First-principles data

WC predicts that Mo<sub>3</sub>Co<sub>2</sub>Ni in P-6m2 (remark: another spin order may be lower) has a magnetic moment of 0.95 μB/formula unit.
r2SCAN predicts that CsPt<sub>2</sub>Ge<sub>2</sub> in Imma has a magnetic moment of 0.00 μB/formula unit.
r2SCAN gives ScZr<sub>3</sub>TiSi<sub>3</sub> in P-31m (remark: the magnetic order is undecided) a magnetic moment of 0.00 μB/formula unit.
r2SCAN gives Au2CoGaF7 in Imma (remark: another spin order may be lower) a magnetic moment of 3.01 μB/formula unit.
r²SCAN+rVV10 gives GeSi in Pnma a magnetic moment of 0.00 μB/formula unit.
PBE gives RbNbMoO<sub>6</sub> in R3m a magnetic moment of 0.00 μB/formula unit.
r²SCAN+U predicts that FeGeO<sub>3</sub> clinopyroxene has a magnetic moment of 0.00 μB/formula unit.
r2SCAN gives CaMo<sub>2</sub>As<sub>2</sub> in P-6m2 a magnetic moment of 0.00 μB/formula unit.
LDA gives CsMnAs in P4/nmm (remark: not the ground state) a magnetic moment of 1.87 μB/formula unit.
r2SCAN gives ScAg<sub>2</sub>Sn in Pnma a magnetic moment of 0.00 μB/formula unit.
r²SCANh gives InGaAs<sub>2</sub> in I-42d a magnetic moment of 0.00 μB/formula unit.
r²SCAN+rVV10 predicts that PbUBr in P4/nmm has a magnetic moment of 0.00 μB/formula unit.
r2SCAN gives K<sub>3</sub>TiF<sub>8</sub> in Cmcm a magnetic moment of 1.00 μB/formula unit.
HSE06 predicts that KIr(SO4)2 in C2/m has a magnetic moment of 0.00 μB/formula unit.
r2SCAN predicts that Ca<sub>3</sub>InSb<sub>3</sub> in Pnma has a magnetic moment of 0.00 μB/formula unit.
optB86b-vdW gives 1T-GeS<sub>2</sub> in P-3m1 a magnetic moment of 0.00 μB/formula unit.
HSE06+D3 gives CuTaS<sub>3</sub> in Pnma a magnetic moment of 0.00 μB/formula unit.
r2SCAN gives AgV<sub>3</sub>S<sub>6</sub> in P-1 (remark: the magnetic order is undecided) a magnetic moment of 4.0 μB/formula unit.
r2SCAN predicts that LiMnF4 in Pbcn (remark: another spin order may be lower) has a magnetic moment of 4.00 μB/formula unit.
r²SCAN+U predicts that Sr<sub>4</sub>TiMo<sub>3</sub>O<sub>12</sub> in P2/m has a magnetic moment of 0.00 μB/formula unit.
r2SCAN predicts that CoRuP in Pnma has a magnetic moment of 1.66 μB/formula unit.
r2SCAN predicts that BaCrIO<sub>6</sub> in P312 has a magnetic moment of 0.00 μB/formula unit.
r²SCANh predicts that AuAl<sub>5</sub>S<sub>8</sub> in F-43m has a magnetic moment of 0.00 μB/formula unit.
optB88-vdW gives LaMnTiPb<sub>2</sub> in I-4m2 (remark: not the ground state; doubtful) a magnetic moment of 2.17 μB/formula unit.